compound & space group & method & mean Zr–neighbor distance (14 nearest neighbors) [angstrom] \\
\hline
orthorhombic Zr₅Nb₃Pd₂ & Amm2 & DFT (PBEsol) & 3.150 \\